Computed values

At the r2SCAN0 level, trigonal PbCd3SeTe3 (space group P3m1) (at the lattice parameters of Cd3HgSeTe3) shows a computed band gap Eg of 1.89 eV.
According to HSE06, rhombohedral HfMnO3 (space group R-3) has a computed band gap Eg of 4.76 eV.
According to HSE06, orthorhombic AgYbSb (space group Pnma) has a computed band gap Eg of 0.00 eV.
At the HSE06 level, triclinic C17H12ClNO2 (space group P-1) shows a computed band gap Eg of 2.36 eV.
At the PBEsol level, SrCu2O4 (space group I41/a) (+1.2% shear strain between [110] and [001]) shows a computed band gap Eg of 0.70 eV.
At the M11 level, cubic SnPtTi (space group F-43m) (at the lattice parameters of TiPtGe) shows a computed band gap Eg of 5.96 eV.
At the HSE06 level, Al3P2As (space group P3m1) shows a computed band gap Eg of 2.04 eV.
At the LDA level, monoclinic La3AsS (space group P2_1/m) shows a computed band gap Eg of 0.00 eV.
According to r2SCAN, tetragonal NiCoTiGe (space group I-4m2) has a computed band gap Eg of 0.00 eV.
At the HSE12 level, ScCrW4 (space group Cm) (at 3 GPa) shows a computed band gap Eg of 0.00 eV.
According to HSE06, triclinic C6H16N2O7P2Zn (space group P-1) has a computed band gap Eg of 6.84 eV.
According to r2SCAN+U+rVV10, monoclinic MnMgCl6 (space group C2) has a computed band gap Eg of 1.15 eV.